Calculated properties

We ran r²SCAN on Sr3ZnGa3 [C2/m, no. 12] and found that its calculated Eg is 0.00 eV.

We ran HSE on KNaCuF6 [P312, no. 149] and found that its calculated Eg is 2.06 eV.

We ran HSE06+D3(BJ) on GeTe2 [P21/c] (at 1.5 GPa) and found that its calculated Eg is 0.00 eV. As measured, GeTe2 (phase not stated) has an optical gap of 0.82 eV (film, annealed at 100 °C, partly crystallised, Tauc plot).

When Ag2Sn [I4/mmm, no. 139] is calculated with r²SCAN, the calculated Eg is 0.00 eV.

When PmAlH6 [R-3m, no. 166] is calculated with HSE (remark: 4f levels left out), the calculated Eg is 3.03 eV.

When AgPd2Sn [P4/mmm] is calculated with GGA-PBEsol, the calculated Eg is 0.00 eV.

When PbCl2-type cadmium(II) fluoride ((010) plane strained biaxially by +1%) is calculated with BEEF-vdW, the calculated Eg is 3.09 eV. In experiments on unstrained CdF2 (cubic fluorite, Fm-3m), the band gap is 8.0 eV.

We ran HSE on titanite-type CaGe2O5 [C2/c, no. 15] and found that its calculated Eg is 4.63 eV.

We ran DD-r2SCANH with spin-orbit coupling on Be3GeS5 [C2221, no. 20] and found that its calculated Eg is 3.71 eV.

We ran HSE on Li2Ba2UN4 [C2/m, no. 12] and found that its calculated Eg is 1.94 eV.

We ran r²SCAN on HgAsP [R3m, no. 160] and found that its calculated Eg is 0.97 eV.

We ran HSE on PbSnS2 [Pmc21] and found that its calculated Eg is 1.18 eV. Measurements on PbSnS2 (Pnma) find an optical gap of 1.05 eV.

When Pm2Hf2O7 [Fd-3m, no. 227] is calculated with r²SCAN (remark: 4f levels left out), the calculated Eg is 4.33 eV.

When Y2CuGa [P4/mmm] is calculated with r²SCAN, the calculated Eg is 0.00 eV.

We ran r2SCAN+rVV10 on Ba6SeS3Cl2 [C2/m] and found that its calculated Eg is 0.00 eV.

When Mg2GeSeBrCl3 [P3m1, no. 156] is calculated with HSE, the calculated Eg is 2.88 eV.

When Ba3ThSe7 [Imm2, no. 44] (geometry optimized at the r²SCAN+rVV10 level) is calculated with B3LYP, the calculated Eg is 2.16 eV.

We ran r²SCAN on LaVON2 [P1, no. 1] and found that its calculated Eg is 1.12 eV.

When SrMgBiI [R-3m, no. 166] is calculated with SCAN, the calculated Eg is 1.51 eV.

We ran HSE on Hf2Se3 [Cc] and found that its calculated Eg is 0.00 eV.

We ran HSE on SrYScTe4 [P2/m, no. 10] and found that its calculated Eg is 1.02 eV.

We ran HSE06+D3(BJ) on C4O6 [P21/c, no. 14] (under 4 GPa pressure) and found that its calculated Eg is 5.35 eV.

When K3Ce2PuTe6 [C2/m, no. 12] is calculated with HSE, the calculated Eg is 1.89 eV.

We ran HSE on ordered Mg0.5Cd0.5S [Pmc21, no. 26] and found that its calculated Eg is 3.27 eV.

When Co3IrGeSi3 [R3, no. 146] is calculated with optB86b-vdW, the calculated Eg is 0.00 eV.

We ran PBEsol+DMFT on Hf3Ti5C4S2O2 [Pm, no. 6] and found that its calculated Eg is 0.00 eV.

We ran r²SCAN on Nb4Mo2Ge3C3 [C2/c, no. 15] and found that its calculated Eg is 0.00 eV.

When Cd3BN3 [P4/mmm, no. 123] is calculated with sX-LDA, the calculated Eg is 0.00 eV.

We ran HSE on MoNbAs3 [C2/m, no. 12] ((100) plane strained biaxially by -2.4%) and found that its calculated Eg is 0.00 eV.

We ran HSE on TaHSe2 [R3m, no. 160] and found that its calculated Eg is 2.30 eV.

When TaMnAl2 [P4/mmm, no. 123] (with the lattice vectors of VMnAl2) is calculated with HSEsol, the calculated Eg is 0.00 eV.

When Rh4Pt5 [I4/mmm] is calculated with r²SCAN, the calculated Eg is 0.00 eV.